First-principles data

According to HSE06 with spin–orbit coupling, free carriers (electrons) in NbSrO$_2$N (Ima2, no. 46) has a thermopower at 600 K for a doping level of 1e+18 cm⁻³ of -528 μV K⁻¹, a thermopower at 600 K for a doping level of 1e+19 cm⁻³ of -332 μV K⁻¹, a thermopower at 600 K for a doping level of 1e+20 cm⁻³ of -161 μV K⁻¹ and a thermopower at 600 K for a doping level of 1e+21 cm⁻³ of -94 μV K⁻¹.
According to HSE06 with spin–orbit coupling, free carriers (electrons) in MoLa$_6$O$_{12}$ (R$\bar{3}$, no. 148) (remark: The electrons are so heavy that they may hop rather than move in bands, which the calculation assumes) has a thermopower at 600 K for a doping level of 1e+18 cm⁻³ of -780 μV K⁻¹, a thermopower at 600 K for a doping level of 1e+19 cm⁻³ of -582 μV K⁻¹, a thermopower at 600 K for a doping level of 1e+20 cm⁻³ of -383 μV K⁻¹ and a thermopower at 600 K for a doping level of 1e+21 cm⁻³ of -179 μV K⁻¹.
At the HSE06 with spin–orbit coupling level, positive charge carriers (holes) in NbCu$_3$Se$_2$S$_2$ (Cmm2, no. 35) shows a thermopower at 600 K for a doping level of 1e+18 cm⁻³ of 619 μV K⁻¹, a thermopower at 600 K for a doping level of 1e+19 cm⁻³ of 424 μV K⁻¹, a thermopower at 600 K for a doping level of 1e+20 cm⁻³ of 250 μV K⁻¹ and a thermopower at 600 K for a doping level of 1e+21 cm⁻³ of 114 μV K⁻¹.
According to r2SCAN with spin–orbit coupling, positive charge carriers (holes) in Ca$_3$Sr$_2$P$_4$ (P2$_1$/c, no. 14) (remark: The undoped crystal's own electrons and holes change the coefficient by 10 μV/K or more up to 10¹⁹ per cm³ at 900 K, and the second set's often at heavier doping and lower temperature too. Those values hang on the gap, and on giving electrons and holes the same relaxation time. r2SCAN usually makes a gap too narrow. HSE06 gives these bands a gap of 1.53 eV) has a thermopower at 600 K for a doping level of 1e+18 cm⁻³ of 701 μV K⁻¹, a thermopower at 600 K for a doping level of 1e+19 cm⁻³ of 504 μV K⁻¹, a thermopower at 600 K for a doping level of 1e+20 cm⁻³ of 309 μV K⁻¹ and a thermopower at 600 K for a doping level of 1e+21 cm⁻³ of 128 μV K⁻¹.
At the r2SCAN with spin–orbit coupling level, holes in Hg5SeS4 (P3m1) (remark: The undoped crystal's own electrons and holes change the coefficient by 10 μV/K or more up to 10¹⁹ per cm³ at 300 K, up to 10²⁰ at 600 K and up to 10²⁰ at 900 K, and the second set's often at heavier doping and lower temperature too. Those values, of which some even have their sign reversed, hang on the gap, and on giving electrons and holes the same relaxation time. r2SCAN can close a real gap) shows a thermopower at 600 K for a doping level of 1e+18 cm⁻³ of -87 μV K⁻¹, a thermopower at 600 K for a doping level of 1e+19 cm⁻³ of -63 μV K⁻¹, a thermopower at 600 K for a doping level of 1e+20 cm⁻³ of 126 μV K⁻¹ and a thermopower at 600 K for a doping level of 1e+21 cm⁻³ of 75 μV K⁻¹.
According to r2SCAN with spin–orbit coupling, electrons in Y2Cu2O2SeS (P4mm) has a thermopower at 600 K for a doping level of 1e+18 cm⁻³ of -461 μV K⁻¹, a thermopower at 600 K for a doping level of 1e+19 cm⁻³ of -268 μV K⁻¹, a thermopower at 600 K for a doping level of 1e+20 cm⁻³ of -110 μV K⁻¹ and a thermopower at 600 K for a doping level of 1e+21 cm⁻³ of -68 μV K⁻¹.
At the HSE06 with spin–orbit coupling level, electrons in Ca2HfZrO6 (P21/c) shows a thermopower at 600 K for a doping level of 1e+18 cm⁻³ of -622 μV K⁻¹, a thermopower at 600 K for a doping level of 1e+19 cm⁻³ of -426 μV K⁻¹, a thermopower at 600 K for a doping level of 1e+20 cm⁻³ of -248 μV K⁻¹ and a thermopower at 600 K for a doping level of 1e+21 cm⁻³ of -128 μV K⁻¹.
According to HSE06 with spin–orbit coupling, holes in AgZn2F5 (Cmcm) has a thermopower at 600 K for a doping level of 1e+18 cm⁻³ of 808 μV K⁻¹, a thermopower at 600 K for a doping level of 1e+19 cm⁻³ of 609 μV K⁻¹, a thermopower at 600 K for a doping level of 1e+20 cm⁻³ of 410 μV K⁻¹ and a thermopower at 600 K for a doping level of 1e+21 cm⁻³ of 209 μV K⁻¹.
According to r2SCAN with spin–orbit coupling, free carriers (electrons) in LiNbO3-type ZnPbO$_3$ (R3c, no. 161) (remark: The undoped crystal's own electrons and holes change the coefficient by 10 μV/K or more up to 10¹⁸ per cm³ at 300 K, up to 10¹⁹ at 600 K and up to 10¹⁹ at 900 K, and the second set's often at heavier doping and lower temperature too. Those values hang on the gap, and on giving electrons and holes the same relaxation time. r2SCAN usually makes a gap too narrow. HSE06 gives these bands a gap of 1.19 eV) has a thermopower at 600 K for a doping level of 1e+18 cm⁻³ of -153 μV K⁻¹, a thermopower at 600 K for a doping level of 1e+19 cm⁻³ of -148 μV K⁻¹ and a thermopower at 600 K for a doping level of 1e+20 cm⁻³ of -58 μV K⁻¹.
At the r2SCAN with spin–orbit coupling level, free carriers (electrons) in SnCdCuAgSe$_4$ (I$\bar{4}$, no. 82) (remark: The undoped crystal's own electrons and holes change the coefficient by 10 μV/K or more up to 10¹⁸ per cm³ at 300 K, up to 10¹⁹ at 600 K and up to 10¹⁹ at 900 K, and the second set's often at heavier doping and lower temperature too. Those values hang on the gap, and on giving electrons and holes the same relaxation time. r2SCAN usually makes a gap too narrow. HSE06 gives these bands a gap of 0.56 eV) shows a thermopower at 600 K for a doping level of 1e+18 cm⁻³ of -70 μV K⁻¹, a thermopower at 600 K for a doping level of 1e+19 cm⁻³ of -91 μV K⁻¹ and a thermopower at 600 K for a doping level of 1e+20 cm⁻³ of -83 μV K⁻¹.
At the HSE06 with spin–orbit coupling level, electrons in half-Heusler TiPdSn (F-43m) shows a thermopower at 600 K for a doping level of 1e+18 cm⁻³ of -594 μV K⁻¹, a thermopower at 600 K for a doping level of 1e+19 cm⁻³ of -462 μV K⁻¹, a thermopower at 600 K for a doping level of 1e+20 cm⁻³ of -269 μV K⁻¹ and a thermopower at 600 K for a doping level of 1e+21 cm⁻³ of -104 μV K⁻¹.
According to HSE06 with spin–orbit coupling, positive charge carriers (holes) in Al$_2$MgCa$_2$Si$_3$O$_{12}$ (P1, no. 1) (remark: The holes are so heavy that they may hop rather than move in bands, which the calculation assumes) has a thermopower at 600 K for a doping level of 1e+18 cm⁻³ of 842 μV K⁻¹, a thermopower at 600 K for a doping level of 1e+19 cm⁻³ of 644 μV K⁻¹, a thermopower at 600 K for a doping level of 1e+20 cm⁻³ of 446 μV K⁻¹ and a thermopower at 600 K for a doping level of 1e+21 cm⁻³ of 245 μV K⁻¹.